Computed values

| Crystal | Symmetry | Method | Result |
|---|---|---|---|
| spinel Sc2ZnO4 | - | DFT (r2SCAN) | unit cell volume 664.6 Å³; number of formula units Z 8; volume per atom 11.87 Å³ |
| FeZr2As2 | P63/mmc, no. 194 | DFT (PBEsol) | unit cell volume 168.0 Å³; number of formula units Z 2 |
| Ga2Zn2CuV | C2/m, no. 12 | DFT (r2SCAN) | unit cell volume 170.6 Å³; number of formula units Z 2 |
| Zn4Se3Te | Cm, no. 8 | DFT (PBEsol) | unit cell volume 378.5 Å³; number of atoms in the cell 16; volume per atom 23.66 Å³ |
| Ir5Ni | P4/mmm | HSE12s | unit cell volume 79.78 Å³; number of atoms in the cell 6; volume per atom 13.30 Å³ |
| SnZnTl2Se4 | I-42m, no. 121 | hybrid DFT (HSE06) | unit cell volume 447.9 Å³; number of formula units Z 2 |
| cubic perovskite ZrPbO3 | - | DFT (r2SCAN) | unit cell volume (5 atoms) 71.95 Å³ |
| ErKTe2 | R-3m, no. 166 | DFT (PBEsol) | unit cell volume (hexagonal axes, 12 atoms) 411.6 Å³ |
| Sc4SnC2Sb | P-6m2 | DFT (PBEsol) | unit cell volume (Z = 1) 141.0 Å³ |
| ZrHf7Ba16O32 | P4/mmm, no. 123 | PBE0 | unit cell volume (56 atoms) 934.1 Å³ |
| CdSn2O3 | P4/nmm, no. 129 | rev-vdW-DF2 | unit cell volume 229.2 Å³; number of formula units Z 2 |
| α-As | - | DFT (LDA) | unit cell volume (hexagonal axes) 122.3 Å³; number of atoms in the cell 6; volume per atom 20.38 Å³ |
| Cs2GeSe3 | C2/m, no. 12 | DFT (PBEsol) | unit cell volume 890.9 Å³; number of atoms in the cell 24; volume per atom 37.12 Å³ |
| BiGaSr2O6 | C2/m, no. 12 | DFT (r2SCAN) | unit cell volume (Z = 2) 260.6 Å³ |
| rocksalt ZrN | Fm-3m, no. 225 | DFT (LDA) | unit cell volume 93.42 Å³; number of atoms in the cell 8 |
| TiB3 | R-3m, no. 166 | rMS-RPBEl | unit cell volume (hexagonal axes) 206.4 Å³; number of formula units Z 6 |
| Pb3CdS2Se2 | R3m | DFT (PBEsol) | unit cell volume (hexagonal axes, Z = 3) 609.4 Å³ |
| Ir3CrLa2P4 | P-4m2, no. 115 | LAK | unit cell volume 176.1 Å³; number of atoms in the cell 10 |
| V4HfSiN2 | P-6m2 | r²SCAN+rVV10 | unit cell volume 96.12 Å³; number of formula units Z 1 |
| Ni7Pd5 | C2/m, no. 12 | MEAM (force field) | unit cell volume (24 atoms) 307.0 Å³; volume per atom 12.79 Å³ |
| LuNaCs2F6 | Fm-3m, no. 225 | HISS+SOC | unit cell volume (Z = 4) 733.9 Å³ |
| YNiAuZn | R3m | DFT (PBEsol) | unit cell volume (hexagonal axes) 214.0 Å³; number of atoms in the cell 12 |
| CoNiB | Fmmm | DFT (r2SCAN) | unit cell volume (24 atoms) 206.2 Å³ |
| Al4BaS7 | Pmn21, no. 31 | DFT (r2SCAN) | unit cell volume 552.5 Å³; number of formula units Z 2; volume per atom 23.02 Å³ |